Cs1 Lu1 O2 (space group R3m, #160) was studied in DFT (r2SCAN), where its unit cell volume (hexagonal axes, Z = 3) equals 212.9 Å³.